r2SCAN run on Sc3CuGa2 (P-3m1) finished: energy above the hull (EAH) = 32 meV atom⁻¹, cohesion energy = 4.15 eV atom⁻¹, electronic density of states at the Fermi level N(EF) = 0.56 per eV per atom, bare Sommerfeld coefficient = 7.98 mJ/(mol K²), crystallographic density Dx = 5.15 g/cc
r2SCAN run on RuRh4Pt7 (P-3m1, trigonal) finished: energy above the hull (EAH) = 40 meV atom⁻¹, cohesion energy = 5.64 eV atom⁻¹, electronic density of states at the Fermi level N(EF) = 1.51 per eV per atom, bare Sommerfeld coefficient = 42.7 mJ/(mol K²), crystallographic density Dx = 17.76 g/cc, ΔHf (incl. SOC) = 0.007 eV atom⁻¹
r2SCAN run on Hf4IrPt3 (Pmm2, orthorhombic) finished: energy above the hull (EAH) = 9 meV atom⁻¹, cohesion energy = 7.37 eV atom⁻¹, electronic density of states at the Fermi level N(EF) = 0.59 per eV per atom, bare Sommerfeld coefficient = 11.12 mJ/(mol K²), crystallographic density Dx = 16.75 g/cc, ΔHf (incl. SOC) = -1.166 eV atom⁻¹
r2SCAN run on Sr3NiC4 (C2/m, monoclinic) finished: energy above the hull (EAH) = 25 meV atom⁻¹, cohesion energy = 5.21 eV atom⁻¹, electronic density of states at the Fermi level N(EF) = 0.36 per eV per atom, bare Sommerfeld coefficient = 6.72 mJ/(mol K²), crystallographic density Dx = 4.25 g/cc
r2SCAN run on perovskite-type Sc3InB finished: energy above the hull (EAH) = 83 meV atom⁻¹, cohesion energy = 4.62 eV atom⁻¹, electronic density of states at the Fermi level N(EF) = 0.83 per eV per atom, bare Sommerfeld coefficient = 9.85 mJ/(mol K²), crystallographic density Dx = 4.22 g/cc
r²SCAN+rVV10 run on Ag2Te3 (Fdd2, orthorhombic) finished: energy above the hull (EAH) = 109 meV atom⁻¹, cohesion energy = 2.71 eV atom⁻¹, electronic density of states at the Fermi level N(EF) = 0.37 per eV per atom, bare Sommerfeld coefficient = 4.40 mJ/(mol K²), crystallographic density Dx = 7.53 g/cc, ΔHf (incl. SOC) = 0.063 eV atom⁻¹
r2SCAN run on Ca3TaNb3N8 (R-3m) finished: energy above the hull (EAH) = 37 meV atom⁻¹, cohesion energy = 6.12 eV atom⁻¹, electronic density of states at the Fermi level N(EF) = 0.25 per eV per atom, bare Sommerfeld coefficient = 9.0 mJ/(mol K²), crystallographic density Dx = 6.03 g/cc, ΔHf (incl. SOC) = -1.328 eV atom⁻¹
r2SCAN run on SrCaGa (Pnma, orthorhombic) finished: energy above the hull (EAH) = 22 meV atom⁻¹, cohesion energy = 2.59 eV atom⁻¹, electronic density of states at the Fermi level N(EF) = 0.67 per eV per atom, bare Sommerfeld coefficient = 4.77 mJ/(mol K²), crystallographic density Dx = 3.30 g/cc
r2SCAN run on NiCu9Au2 (P-1, triclinic) finished: energy above the hull (EAH) = 28 meV atom⁻¹, cohesion energy = 3.88 eV atom⁻¹, electronic density of states at the Fermi level N(EF) = 0.28 per eV per atom, bare Sommerfeld coefficient = 7.9 mJ/(mol K²), crystallographic density Dx = 11.4 g/cc, ΔHf (incl. SOC) = -0.009 eV atom⁻¹
r2SCAN run on Ca2Pt2AlSn3 (Cm, monoclinic) finished: energy above the hull (EAH) = 42 meV atom⁻¹, cohesion energy = 4.44 eV atom⁻¹, electronic density of states at the Fermi level N(EF) = 0.28 per eV per atom, bare Sommerfeld coefficient = 5.20 mJ/(mol K²), crystallographic density Dx = 8.07 g/cc, ΔHf (incl. SOC) = -0.812 eV atom⁻¹
r2SCAN run on LaCuSi (I41md, tetragonal) finished: energy above the hull (EAH) = 22 meV atom⁻¹, cohesion energy = 4.81 eV atom⁻¹, electronic density of states at the Fermi level N(EF) = 0.67 per eV per atom, bare Sommerfeld coefficient = 4.77 mJ/(mol K²), crystallographic density Dx = 5.97 g/cc
r2SCAN run on CaNbRu2 (P4/mmm, tetragonal) finished: energy above the hull (EAH) = 56 meV atom⁻¹, cohesion energy = 5.42 eV atom⁻¹, electronic density of states at the Fermi level N(EF) = 0.36 per eV per atom, bare Sommerfeld coefficient = 3.40 mJ/(mol K²), crystallographic density Dx = 7.90 g/cc
r2SCAN run on MgV4Ru5 (P4/mmm, tetragonal) finished: energy above the hull (EAH) = 7 meV atom⁻¹, cohesion energy = 5.53 eV atom⁻¹, electronic density of states at the Fermi level N(EF) = 0.74 per eV per atom, bare Sommerfeld coefficient = 17.5 mJ/(mol K²), crystallographic density Dx = 8.89 g/cc
r2SCAN run on Ti3Te (Pm-3n, cubic) finished: energy above the hull (EAH) = 71 meV atom⁻¹, cohesion energy = 4.45 eV atom⁻¹, electronic density of states at the Fermi level N(EF) = 1.20 per eV per atom, bare Sommerfeld coefficient = 11.28 mJ/(mol K²), crystallographic density Dx = 6.45 g/cc, ΔHf (incl. SOC) = -0.365 eV atom⁻¹
r2SCAN run on Tm8Rh5C12 (C2/m, monoclinic) finished: energy above the hull (EAH) = 34 meV atom⁻¹, electronic density of states at the Fermi level N(EF) = 0.18 per eV per atom, bare Sommerfeld coefficient = 10.8 mJ/(mol K²), crystallographic density Dx = 9.63 g/cc
r2SCAN run on Mg2In (Immm) finished: energy above the hull (EAH) = 21 meV atom⁻¹, cohesion energy = 2.05 eV atom⁻¹, electronic density of states at the Fermi level N(EF) = 0.32 per eV per atom, bare Sommerfeld coefficient = 2.25 mJ/(mol K²), crystallographic density Dx = 4.01 g/cc
r²SCAN+rVV10 run on Y4BTe3 (Cmmm, orthorhombic) finished: energy above the hull (EAH) = 43 meV atom⁻¹, cohesion energy = 5.21 eV atom⁻¹, electronic density of states at the Fermi level N(EF) = 0.29 per eV per atom, bare Sommerfeld coefficient = 5.52 mJ/(mol K²), crystallographic density Dx = 5.79 g/cc, ΔHf (incl. SOC) = -1.305 eV atom⁻¹
r2SCAN run on Ti4GaAl5 (P4/m, tetragonal) finished: energy above the hull (EAH) = 12 meV atom⁻¹, cohesion energy = 4.42 eV atom⁻¹, electronic density of states at the Fermi level N(EF) = 0.57 per eV per atom, bare Sommerfeld coefficient = 13.5 mJ/(mol K²), crystallographic density Dx = 4.18 g/cc
r2SCAN run on SrGaAl3 (I4mm, tetragonal) finished: energy above the hull (EAH) = 0.0 meV atom⁻¹, cohesion energy = 3.43 eV atom⁻¹, electronic density of states at the Fermi level N(EF) = 0.27 per eV per atom, bare Sommerfeld coefficient = 3.15 mJ/(mol K²), crystallographic density Dx = 3.68 g/cc
r2SCAN run on full-Heusler Ru2TaAl finished: energy above the hull (EAH) = 0.0 meV atom⁻¹, cohesion energy = 6.87 eV atom⁻¹, electronic density of states at the Fermi level N(EF) = 0.01 per eV per atom, bare Sommerfeld coefficient = 0.08 mJ/(mol K²), crystallographic density Dx = 11.73 g/cc, ΔHf (incl. SOC) = -0.836 eV atom⁻¹
r²SCAN+rVV10 run on Na3Ce2ThSe6 (C2/m) finished: energy above the hull (EAH) = 23 meV atom⁻¹, cohesion energy = 4.75 eV atom⁻¹, electronic density of states at the Fermi level N(EF) = 0.62 per eV per atom, bare Sommerfeld coefficient = 17.6 mJ/(mol K²), crystallographic density Dx = 5.40 g/cc, ΔHf (incl. SOC) = -1.864 eV atom⁻¹
r2SCAN run on Y6AsP2S3 (C2/m, monoclinic) finished: energy above the hull (EAH) = 4 meV atom⁻¹, cohesion energy = 5.72 eV atom⁻¹, electronic density of states at the Fermi level N(EF) = 0.32 per eV per atom, bare Sommerfeld coefficient = 9.0 mJ/(mol K²), crystallographic density Dx = 4.74 g/cc
r2SCAN run on Cu3Mn3S8 (R-3m, rhombohedral) finished: energy above the hull (EAH) = 23 meV atom⁻¹, cohesion energy = 3.85 eV atom⁻¹, electronic density of states at the Fermi level N(EF) = 0.33 per eV per atom, bare Sommerfeld coefficient = 10.9 mJ/(mol K²), crystallographic density Dx = 4.30 g/cc
r²SCAN+rVV10 run on Pu3Br7F (Cm) finished: energy above the hull (EAH) = 116 meV atom⁻¹, cohesion energy = 4.13 eV atom⁻¹, electronic density of states at the Fermi level N(EF) = 0.72 per eV per atom, bare Sommerfeld coefficient = 18.8 mJ/(mol K²), crystallographic density Dx = 5.77 g/cc